Crystal & Space group & Case & Method & Remark & Result & observed \\
\hline
CuAg3 & Pm-3m & - & DFT (PBEsol) & - & lowest optical phonon frequency at Γ (imaginary shown as negative) 115.9 cm⁻¹ & - \\
baddeleyite-type titanium dioxide & - & -1.5% biaxial strain in the (001) plane & r2SCAN meta-GGA & - & lowest optical phonon frequency at Γ (imaginary shown as negative) 130.1 cm⁻¹ & - \\
Hg2MgSTe2 & P3m1 & - & DFT (PBEsol) & - & lowest optical phonon frequency at Γ (imaginary shown as negative) 18.81 cm⁻¹; average lattice thermal conductivity at room temperature 1.243 W/(m·K); basal-plane (⊥ c) lattice thermal conductivity at room temperature 1.527 W/(m·K); isotopically pure lattice thermal conductivity κ_pure at room temperature, averaged over x, y and z 1.250 W/(m·K) & - \\
AuPdPt4 & P4/mmm & - & EAM (force field) & - & lowest optical phonon frequency at Γ (imaginary shown as negative) 41.96 cm⁻¹ & - \\
Ga2ZnZr & P4/mmm & - & HSE06 hybrid DFT & - & lowest optical phonon frequency at Γ (imaginary shown as negative) 127.4 cm⁻¹ & - \\
SnInAg & I4mm & - & PET-MAD-S 1.6 (machine-learned potential) & - & lowest optical phonon frequency at Γ (imaginary shown as negative) 35.38 cm⁻¹ & - \\
InVSe2 & P-6m2 & - & r2SCAN meta-GGA & - & lowest optical phonon frequency at Γ (imaginary shown as negative) 22.78 cm⁻¹ & - \\
In2PtRhTi2 & P-6m2 & - & HSE06 hybrid DFT & - & lowest optical phonon frequency at Γ (imaginary shown as negative) 46.47 cm⁻¹ & - \\
AgLaBaS3 & Cmcm & -1.5% uniaxial strain along [001] & r2SCAN meta-GGA & - & lowest optical phonon frequency at Γ (imaginary shown as negative) 48.86 cm⁻¹ & - \\
MgCu2GeSe4 & I-42m & - & DFT (PBEsol) & - & lowest optical phonon frequency at Γ (imaginary shown as negative) 52.36 cm⁻¹; average lattice thermal conductivity at room temperature 4.581 W/(m·K); basal-plane (⊥ c) lattice thermal conductivity at room temperature 4.875 W/(m·K); c-axis lattice thermal conductivity at room temperature 3.994 W/(m·K); isotopically pure lattice thermal conductivity κ_pure at room temperature, averaged over x, y and z 4.642 W/(m·K) & - \\
HgNa2SiSe4 & I-42m & - & MACE-MPA-0 (machine-learned potential) & - & lowest optical phonon frequency at Γ (imaginary shown as negative) 29.97 cm⁻¹ & - \\
TaS2 (tantalum disulfide) & R-3m & +6.75% shear strain between [11-20] and [1-100] & r2SCAN+D3(BJ) & - & lowest optical phonon frequency at Γ (imaginary shown as negative) 218.8 cm⁻¹ & - \\
normal spinel magnesium aluminate & - & +1% uniaxial strain along [110] & DFT (PBEsol) & - & lowest optical phonon frequency at Γ (imaginary shown as negative) 251.0 cm⁻¹; mean electronic dielectric constant ε_∞ 3.120; polarization-averaged long-wavelength refractive index 1.766 & unstrained MgAl2O4 (Fd-3m): electronic permittivity 3 (from n squared); unstrained MgAl2O4 (spinel, Fd-3m): refractive index 1.72 (visible light) \\
ZnMg3O4 & P-6m2 & - & DFT (PBEsol) & - & lowest optical phonon frequency at Γ (imaginary shown as negative) 149.6 cm⁻¹; average lattice thermal conductivity at room temperature 29.20 W/(m·K); basal-plane (⊥ c) lattice thermal conductivity at room temperature 26.07 W/(m·K); c-axis lattice thermal conductivity at room temperature 35.45 W/(m·K); isotopically pure lattice thermal conductivity κ_pure at room temperature, averaged over x, y and z 30.36 W/(m·K) & - \\
NbHf3CN3 & Pm-3m & - & SOGGA & - & lowest optical phonon frequency at Γ (imaginary shown as negative) 147.8 cm⁻¹ & - \\
Al6P2AsSb3 & P3m1 & - & r2SCAN meta-GGA & - & lowest optical phonon frequency at Γ (imaginary shown as negative) 39.19 cm⁻¹; average lattice thermal conductivity at room temperature 24.04 W/(m·K); basal-plane (⊥ c) lattice thermal conductivity at room temperature 29.67 W/(m·K); isotopically pure lattice thermal conductivity κ_pure at room temperature, averaged over x, y and z 24.33 W/(m·K) & - \\
Pt3Ru6NbTa2 & C2/m & at 2 GPa & DFT (PBEsol) & - & lowest optical phonon frequency at Γ (imaginary shown as negative) 97.99 cm⁻¹ & - \\
BaGeAs2O8 & C2/m & -1% biaxial strain in the (001) plane & DFT (PBEsol) & - & lowest optical phonon frequency at Γ (imaginary shown as negative) 57.91 cm⁻¹ & - \\
NbCo3Si4 & R3 & - & GFN1-xTB (tight binding) & - & lowest optical phonon frequency at Γ (imaginary shown as negative) 89.01 cm⁻¹ & - \\
AuCs2As & Cmcm & - & DFT (PBEsol) & - & lowest optical phonon frequency at Γ (imaginary shown as negative) 32.81 cm⁻¹ & - \\
Co5As & Cmmm & - & r2SCAN meta-GGA & doubtful: it relaxed to a cell whose proportions differ from the given one's by over 8% & lowest optical phonon frequency at Γ (imaginary shown as negative) 102.0 cm⁻¹ & - \\
TeO2 (tellurium dioxide) & Aea2 & - & HSE06+D3(BJ) & - & lowest optical phonon frequency at Γ (imaginary shown as negative) -35.09 cm⁻¹ & - \\
Zr3S4Se2 & C2/m & on the lattice of Sn3S4Se2 & rVV10 & - & lowest optical phonon frequency at Γ (imaginary shown as negative) 55.88 cm⁻¹ & - \\
GaAgMg2Se4 & I-42m & +1.12% shear strain between [100] and [001] & DFT (PBEsol) & - & lowest optical phonon frequency at Γ (imaginary shown as negative) 42.35 cm⁻¹; mean electronic dielectric constant ε_∞ 6.531; polarization-averaged long-wavelength refractive index 2.556 & - \\